Simulation summary

We ran DFT-PBEsol on Ga$_5$SbAs$_4$ (I$\bar{4}$m2) and found that its volume of the unit cell is 475.7 Å³ and its number of formula units Z is 2.

When Au$_3$YCa$_2$ (Cmmm) is calculated with DFT-PBEsol, the volume of the unit cell is 271.4 Å³ and the number of formula units Z is 2.

When ThCaBr$_6$ (Pmma) is calculated with r2SCAN+rVV10, the volume of the unit cell (Z = 2) is 463.8 Å³.

When PtCo$_2$Fe (C2/m) is calculated with EAM (force field), the volume of the unit cell (Z = 2) is 92.35 Å³.

When CrBaSe$_3$ (P6$_3$/mmc) is calculated with r2SCAN+rVV10, the volume of the unit cell is 246.9 Å³ and the number of atoms in the cell is 10.

We ran PET-OMat-S (machine-learned potential) on MgZn2Se2Te (P3m1) and found that its volume of the unit cell is 161.3 Å³, its number of atoms in the cell is 6 and its volume per atom is 26.88 Å³.

When 4H-SnSe$_2$ is calculated with PBE+D3(BJ), the volume of the unit cell is 153.1 Å³ and the number of atoms in the cell is 6.

When V4SnC2Se (P-6m2) is calculated with SevenNet-0 (machine-learned potential), the volume of the unit cell (8 atoms) is 102.7 Å³.

We ran MACE-MPA-0 (machine-learned potential) on CO2 (Fm-3m) and found that its volume of the unit cell (12 atoms) is 88.56 Å³.

We ran DFT-r2SCAN on AlZn$_3$ (I4/mmm) and found that its volume of the unit cell (8 atoms) is 119.0 Å³ and its volume per atom is 14.88 Å³.

We ran rMS-RPBEl on NbIn (P21/m) and found that its volume of the unit cell is 78.15 Å³ and its number of atoms in the cell is 4.

When LiAgLa (P$\bar{6}$m2) is calculated with vdW-DF, the volume of the unit cell is 78.19 Å³ and the number of formula units Z is 1.

We ran DFT-r2SCAN on InPd$_2$ (Pnma) and found that its volume of the unit cell is 198.1 Å³, its number of atoms in the cell is 12 and its volume per atom is 16.51 Å³.

We ran DFT-HSE06 on ZrHf$_3$O$_8$ (P1) and found that its volume of the unit cell is 134.0 Å³ and its number of formula units Z is 1.

When SrZn2AlSi (I4mm) is calculated with DFT-PBEsol, the volume of the unit cell (10 atoms) is 192.7 Å³ and the volume per atom is 19.27 Å³.

When CdMnTe$_2$ (R3m) is calculated with DFT-PBEsol (remark: not the ground state), the volume of the unit cell (hexagonal axes) is 387.1 Å³ and the number of formula units Z is 3.